| Crystal | Symmetry | Method | Result |
|---|---|---|---|
| Sr2GeSe4 | Pnma | r2SCAN meta-GGA | volume of the unit cell 920.1 Å³; number of formula units Z 4; volume per atom 32.86 Å³ |
| NbV3O8 | Immm | PET-OMat-S (machine-learned potential) | volume of the unit cell (24 atoms) 262.7 Å³ |
| MnSb2Se5 | P21/c | r2SCAN+rVV10 | unit cell volume (32 atoms) 792.6 Å³ |
| Pt2Ni2Ga3Al3 | Pm | GGA-PBE | cell volume 153.4 Å³; number of atoms in the cell 10 |
| CaYAu2Zn2 | C2/m | PET-MAD-S 1.6 (machine-learned potential) | volume of the unit cell 254.4 Å³; number of formula units Z 2 |
| cinnabar-type CdTe | - | r2SCAN meta-GGA | unit cell volume (Z = 3) 188.6 Å³ |
| CsW4S8 | P-1 | r2SCAN+rVV10 | volume of the unit cell 318.6 Å³; number of atoms in the cell 13 |
| ordered Mg0.5Zn0.5O | Pmc21 | r2SCAN meta-GGA | volume of the conventional unit cell (8 atoms) 94.59 Å³ |